DFT results

AuIrY₂C (P4/mmm) / DFT-PBEsol / cell volume (5 atoms) 93.65 Å³
CuRuTi₂ (P4mm) / DFT (r2SCAN) / cell volume 57.56 Å³ / number of atoms in the cell 4
ordered CdSe₀.₂Te₀.₈ (I4̄m2) / DFT-PBEsol / cell volume 657.7 Å³ / number of atoms in the cell 20
InAg₄ (I4/m) / r2SCAN+D4 / cell volume (10 atoms) 178.7 Å³ / volume per atom 17.87 Å³
IrLaSi (I4₁md) / DFT-PBE / cell volume 262.8 Å³ / number of formula units Z 4
LiMnPO4 (Pnma) / PW91 / cell volume 308.4 Å³ / number of formula units Z 4
Ni₃Ge₂ (Cmcm) / DFT (r2SCAN) / cell volume (80 atoms) 974.4 Å³ / volume per atom 12.18 Å³
Nb₂Ca₃O₈ (R3̄m) / DFT (r2SCAN) / cell volume (hexagonal axes) 562.4 Å³ / number of atoms in the cell 39
ZnMg₂Te₃ (Cc) / r2SCAN+rVV10 / cell volume 757.9 Å³ / number of atoms in the cell 24 / volume per atom 31.58 Å³
TlPdTiLi (F4̄3m) / SCAN / cell volume (Z = 4) 254.1 Å³
Ti₂EuNaO₆ (Pmn2₁) / DFT (r2SCAN) / cell volume (Z = 2) 223.4 Å³
Sr3Ir2O7 (P2/c) / DFT (r2SCAN) / cell volume (24 atoms) 317.8 Å³ / volume per atom 13.24 Å³
ordered Cd₀.₈Mg₀.₂S₀.₈Te₀.₂ (Imm2) / WC / cell volume 524.6 Å³ / number of atoms in the cell 20
Tl₃AsO₄ (thallium(I) arsenate) (P4̄3m) / DFT (r2SCAN) / cell volume (Z = 1) 168.2 Å³
Bi₄Se₃O₄ (Amm2) / HSE03 / cell volume (22 atoms) 434.3 Å³
Tb₂O₃ (terbium(III) oxide) (P3̄m1) / SevenNet-0 (machine-learned potential) / cell volume (Z = 1) 70.09 Å³
hexagonal close-packed zinc / DFT-PBEsol / cell volume (2 atoms) 28.76 Å³
Ta₃Se₂ (I4/mmm) / r2SCAN+rVV10 / cell volume (10 atoms) 192.6 Å³
AlB2-type ScB2 (P6/mmm) / DFT (LDA) / cell volume 28.88 Å³ / number of atoms in the cell 3
Heusler InNi₂Zr / DFT-PBEsol / cell volume 241.9 Å³ / number of atoms in the cell 16 / volume per atom 15.12 Å³
hcp La (P63/mmc) / DFT-PBEsol / cell volume (2 atoms) 68.88 Å³ / volume per atom 34.44 Å³
Mg₂BrCl₃ (C2/m) / PBE+D3(BJ) / cell volume 563.7 Å³ / number of formula units Z 4
BaB₄O₇ (barium tetraborate) (R32) / DFT (r2SCAN) / cell volume (hexagonal axes) 417.6 Å³ / number of atoms in the cell 36
Sr2Ni9Sb (Cmmm) / DFT (r2SCAN) / cell volume 359.8 Å³ / number of formula units Z 2 / volume per atom 14.99 Å³